* hexagonal CsSe₂U (space group P6₃/mmc): r2SCAN+rVV10 energy above hull 0.0 meV/atom, cohesive energy 4.67 eV/atom, states at Fermi level 0.10 per eV per atom, unenhanced Sommerfeld coefficient 0.96 mJ/(mol K²), density 6.54 g/cm³, formation energy with spin-orbit coupling -1.601 eV/atom
* amorphous silicon barium aluminum boron oxynitride (Ba/(Si+Ba+Al+B) = 0.25, Al/(Si+Ba+Al+B) = 0.12, B/(Si+Ba+Al+B) = 0.06, N/(N+O) = 0.57): r2SCAN+rVV10 (remark: a learned potential made the glass) vibrational entropy at 300 K 1.95 k_B per atom, zero-point energy 94.2 meV/atom
* TiCr2AlC2 (space group P63/mmc): r²SCAN energy above hull 0.0 meV/atom, cohesive energy 5.51 eV/atom, states at Fermi level 0.37 per eV per atom, unenhanced Sommerfeld coefficient 5.22 mJ/(mol K²), density 5.04 g/cm³ [measured: density 5.04 g/cm³ (ceramic)]
* tetragonal CaLaS₂ (space group P4/mmm): GGA-PBEsol entropy at 298.15 K 121.96 J/(mol K)
* Y2Au3Ga6 (space group P-62m): r²SCAN energy above hull 20 meV/atom, cohesive energy 3.82 eV/atom, states at Fermi level 0.36 per eV per atom, unenhanced Sommerfeld coefficient 9.3 mJ/(mol K²), density 9.13 g/cm³, formation energy with spin-orbit coupling -0.609 eV/atom
* rhombohedral Co₉Nb₂Ta (space group R-3m): PBEsol+DMFT electronic heat capacity coefficient γ 33.25 mJ/(mol K²)
* rhombohedral Nb₃Ta₂Ti (space group R-3m): PBEsol+DMFT electronic heat capacity coefficient γ 15.768 mJ/(mol K²)
* rhombohedral KLaO₂ (space group R-3m): r²SCAN isochoric heat capacity (50 K) 22.0 J/(mol K), isochoric heat capacity (100 K) 52.0 J/(mol K), isochoric heat capacity (200 K) 80.4 J/(mol K), isochoric heat capacity (298 K) 89.6 J/(mol K), isochoric heat capacity (600 K) 97.2 J/(mol K), isochoric heat capacity (1000 K) 98.8 J/(mol K)